First-principles data

| Compound | Symmetry | Theory | Result |
|---|---|---|---|
| Sc6PtZn5 | No. 65 | r²SCAN | unscreened plasma energy of free electrons 3.44 eV; least unscreened plasma energy over polarisations 2.72 eV; lowest plasmon 13.33 eV; plasmonic quality −ε1/ε2 at 633 nm 0.01; sunlight absorbed by an opaque piece 47 %; daylight through a 10 nm film 32 % |
| RhIr2Te6 | C2/m | r²SCAN | unscreened plasma energy of free electrons 2.34 eV; least unscreened plasma energy over polarisations 1.35 eV; lowest plasmon 19.18 eV; sunlight absorbed by an opaque piece 51 %; daylight through a 10 nm film 20 %; width of hyperbolic range 0.04 eV |
| La2Pd8Sb | No. 38 | r²SCAN | unscreened plasma energy of free electrons 3.00 eV; least unscreened plasma energy over polarisations 2.23 eV; plasmonic quality −ε1/ε2 at 633 nm 0.12; sunlight absorbed by an opaque piece 42 %; daylight through a 10 nm film 23 %; width of hyperbolic range 0.00 eV |
| MnAu4 | No. 71 | r²SCAN | unscreened plasma energy of free electrons 6.94 eV; least unscreened plasma energy over polarisations 6.71 eV; plasmonic quality −ε1/ε2 at 633 nm 0.27; sunlight absorbed by an opaque piece 33 %; daylight through a 10 nm film 33 %; width of hyperbolic range 0.00 eV |
| YSn2Ge | No. 123 | r²SCAN | unscreened plasma energy of free electrons 7.48 eV; least unscreened plasma energy over polarisations 7.28 eV; lowest plasmon 14.48 eV; plasmonic quality −ε1/ε2 at 633 nm 0.72; sunlight absorbed by an opaque piece 23 %; daylight through a 10 nm film 16 % |
| Sc4Mg2Zr | No. 65 | r²SCAN | unscreened plasma energy of free electrons 2.45 eV; least unscreened plasma energy over polarisations 1.33 eV; lowest plasmon 13.17 eV; plasmonic quality −ε1/ε2 at 633 nm 0.69; sunlight absorbed by an opaque piece 36 %; daylight through a 10 nm film 30 % |
| antiperovskite Nd3InN | Pm-3m | r²SCAN | unscreened plasma energy of free electrons 3.20 eV; lowest plasmon 0.65 eV; interband onset 0.79 eV; width of clear window above plasmon 0.14 eV; sunlight absorbed by an opaque piece 49 %; daylight through a 10 nm film 22 % |
| YAgZn | C2/m | r²SCAN | unscreened plasma energy of free electrons 4.10 eV; least unscreened plasma energy over polarisations 3.58 eV; lowest plasmon 11.98 eV; plasmonic quality −ε1/ε2 at 633 nm 0.87; sunlight absorbed by an opaque piece 34 %; daylight through a 10 nm film 40 % |
| FeB-type HfB | No. 62 | r²SCAN | unscreened plasma energy of free electrons 4.85 eV; least unscreened plasma energy over polarisations 3.87 eV; lowest plasmon 20.90 eV; sunlight absorbed by an opaque piece 51 %; daylight through a 10 nm film 31 %; width of hyperbolic range 0.00 eV |
| SrBiSb | No. 63 | r2SCAN+rVV10 | unscreened plasma energy of free electrons 4.62 eV; least unscreened plasma energy over polarisations 1.21 eV; lowest plasmon 13.28 eV; plasmonic quality −ε1/ε2 at 633 nm 0.26; sunlight absorbed by an opaque piece 39 %; daylight through a 10 nm film 36 % |
| MgCu2Al5 | No. 71 | r²SCAN | unscreened plasma energy of free electrons 6.60 eV; least unscreened plasma energy over polarisations 5.89 eV; lowest plasmon 15.05 eV; plasmonic quality −ε1/ε2 at 633 nm 0.70; sunlight absorbed by an opaque piece 23 %; daylight through a 10 nm film 10 % |
| CaRhBi2 | No. 63 | r2SCAN+rVV10 | unscreened plasma energy of free electrons 3.50 eV; least unscreened plasma energy over polarisations 2.64 eV; lowest plasmon 14.67 eV; sunlight absorbed by an opaque piece 47 %; daylight through a 10 nm film 28 %; width of hyperbolic range 0.00 eV |
| PtIn6Bi2 | P-62m | r2SCAN+rVV10 | unscreened plasma energy of free electrons 5.07 eV; least unscreened plasma energy over polarisations 4.62 eV; lowest plasmon 12.17 eV; plasmonic quality −ε1/ε2 at 633 nm 0.60; sunlight absorbed by an opaque piece 26 %; daylight through a 10 nm film 14 % |
| Mg2Ga2Sn | No. 127 | r²SCAN | unscreened plasma energy of free electrons 8.03 eV; least unscreened plasma energy over polarisations 7.48 eV; lowest plasmon 13.24 eV; plasmonic quality −ε1/ε2 at 633 nm 2.4; sunlight absorbed by an opaque piece 13 %; daylight through a 10 nm film 18 % |
| Sn3Bi2Sb6 | No. 166 | r2SCAN+rVV10 | unscreened plasma energy of free electrons 2.91 eV; least unscreened plasma energy over polarisations 2.56 eV; lowest plasmon 14.66 eV; plasmonic quality −ε1/ε2 at 633 nm 1.1; sunlight absorbed by an opaque piece 19 %; daylight through a 10 nm film 12 % |
| Cu7Ag3 | P4/mmm | r²SCAN | unscreened plasma energy of free electrons 8.64 eV; least unscreened plasma energy over polarisations 8.15 eV; plasmonic quality −ε1/ε2 at 633 nm 2.2; sunlight absorbed by an opaque piece 17 %; daylight through a 10 nm film 43 %; width of hyperbolic range 0.00 eV |
| ScNiGa | No. 62 | r²SCAN | unscreened plasma energy of free electrons 4.17 eV; least unscreened plasma energy over polarisations 3.04 eV; lowest plasmon 6.39 eV; plasmonic quality −ε1/ε2 at 633 nm 0.01; sunlight absorbed by an opaque piece 41 %; daylight through a 10 nm film 25 % |
| Ca2IrGa | No. 160 | r2SCAN+rVV10 | unscreened plasma energy of free electrons 3.89 eV; least unscreened plasma energy over polarisations 3.70 eV; lowest plasmon 8.12 eV; sunlight absorbed by an opaque piece 40 %; daylight through a 10 nm film 34 %; width of hyperbolic range 0.00 eV |
| YAu8In2 | C2/m | r²SCAN | unscreened plasma energy of free electrons 5.29 eV; least unscreened plasma energy over polarisations 4.41 eV; lowest plasmon 10.97 eV; plasmonic quality −ε1/ε2 at 633 nm 0.50; sunlight absorbed by an opaque piece 30 %; daylight through a 10 nm film 25 % |
| Sc5Sb | No. 65 | r²SCAN | unscreened plasma energy of free electrons 2.47 eV; lowest plasmon 14.12 eV; plasmonic quality −ε1/ε2 at 633 nm 0.05; sunlight absorbed by an opaque piece 47 %; daylight through a 10 nm film 38 %; width of hyperbolic range 0.00 eV |
| Sn4AsSe3 | No. 139 | r2SCAN+rVV10 | unscreened plasma energy of free electrons 3.94 eV; least unscreened plasma energy over polarisations 2.93 eV; lowest plasmon 15.77 eV; sunlight absorbed by an opaque piece 39 %; daylight through a 10 nm film 9 %; width of hyperbolic range 0.00 eV |
| Mg2Pd6Te | No. 189 | r²SCAN | unscreened plasma energy of free electrons 4.20 eV; least unscreened plasma energy over polarisations 3.72 eV; plasmonic quality −ε1/ε2 at 633 nm 0.55; sunlight absorbed by an opaque piece 37 %; daylight through a 10 nm film 29 %; width of hyperbolic range 0.00 eV |
| Nb4CTe5 | No. 12 | r²SCAN | unscreened plasma energy of free electrons 2.27 eV; least unscreened plasma energy over polarisations 1.76 eV; lowest plasmon 19.09 eV; sunlight absorbed by an opaque piece 54 %; daylight through a 10 nm film 30 %; width of hyperbolic range 0.00 eV |
| Ti2TaAg | No. 123 | r²SCAN | unscreened plasma energy of free electrons 3.53 eV; least unscreened plasma energy over polarisations 2.59 eV; lowest plasmon 13.66 eV; plasmonic quality −ε1/ε2 at 633 nm 0.38; sunlight absorbed by an opaque piece 38 %; daylight through a 10 nm film 23 % |
| AuSn2 | R-3m | r²SCAN | unscreened plasma energy of free electrons 7.44 eV; least unscreened plasma energy over polarisations 6.48 eV; lowest plasmon 12.76 eV; plasmonic quality −ε1/ε2 at 633 nm 1.3; sunlight absorbed by an opaque piece 24 %; daylight through a 10 nm film 21 % |
| SrPt4Tl | No. 216 | r²SCAN | unscreened plasma energy of free electrons 3.82 eV; lowest plasmon 10.03 eV; sunlight absorbed by an opaque piece 43 %; daylight through a 10 nm film 16 %; mean interband ε2 from 800 to 2500 nm 33 |
| NbAg2Zn3 | No. 123 | r²SCAN | unscreened plasma energy of free electrons 6.22 eV; least unscreened plasma energy over polarisations 5.26 eV; lowest plasmon 12.33 eV; plasmonic quality −ε1/ε2 at 633 nm 0.29; sunlight absorbed by an opaque piece 35 %; daylight through a 10 nm film 28 % |
| RhCu4Zn | No. 12 | r²SCAN | unscreened plasma energy of free electrons 5.37 eV; least unscreened plasma energy over polarisations 4.85 eV; plasmonic quality −ε1/ε2 at 633 nm 0.27; sunlight absorbed by an opaque piece 36 %; daylight through a 10 nm film 19 %; width of hyperbolic range 0.00 eV |
| Zr3Cu2Ga4 | No. 12 | r²SCAN | unscreened plasma energy of free electrons 3.21 eV; least unscreened plasma energy over polarisations 2.88 eV; lowest plasmon 15.83 eV; sunlight absorbed by an opaque piece 49 %; daylight through a 10 nm film 28 %; width of hyperbolic range 0.00 eV |
| KGaSb | No. 59 | r2SCAN+rVV10 | unscreened plasma energy of free electrons 4.38 eV; least unscreened plasma energy over polarisations 0.60 eV; lowest plasmon 1.38 eV; interband onset 0.70 eV; width of clear window above plasmon 0.00 eV; sunlight absorbed by an opaque piece 55 % |
| SmCuSn | No. 186 | r²SCAN | unscreened plasma energy of free electrons 1.82 eV; least unscreened plasma energy over polarisations 1.20 eV; lowest plasmon 13.62 eV; sunlight absorbed by an opaque piece 49 %; daylight through a 10 nm film 22 %; width of hyperbolic range 0.02 eV |
| Hf4Ti3 | No. 176 | r²SCAN | unscreened plasma energy of free electrons 2.77 eV; least unscreened plasma energy over polarisations 2.47 eV; lowest plasmon 9.66 eV; sunlight absorbed by an opaque piece 41 %; daylight through a 10 nm film 18 %; width of hyperbolic range 0.00 eV |